DFT results

At the DFT (r2SCAN) level, Mn4RuAu in P4/mmm, #123 shows a cell volume (Z = 1) of 88.14 Å³ and a volume per atom of 14.69 Å³.
According to PET-OMAD-S (machine-learned potential), Pt6Ag5 in C2/m has a cell volume (Z = 2) of 344.0 Å³ and a volume per atom of 15.64 Å³.
According to DFT (r2SCAN), ZnAl3GeN5 in P1, #1 has a cell volume of 107.8 Å³ and a number of atoms in the cell of 10.
At the DFT (r2SCAN) level, ScCu4 in I4/m, #87 shows a cell volume of 132.4 Å³, a number of formula units Z of 2 and a volume per atom of 13.24 Å³.
At the TM level, PdB4 in R-3m shows a cell volume (hexagonal axes) of 121.0 Å³ and a number of formula units Z of 3.
At the MACE-MPA-0 (machine-learned potential) level, CdHgZn2S3Se in Cm, #8 shows a cell volume of 387.1 Å³ and a number of formula units Z of 2.
According to DFT-PBEsol, Co3PdSi4 in R3, #146 has a cell volume (hexagonal axes) of 272.7 Å³ and a number of formula units Z of 3.
At the DFT-PBEsol level, K2LiSbI6 in Fm-3m, #225 shows a cell volume (40 atoms) of 1602 Å³.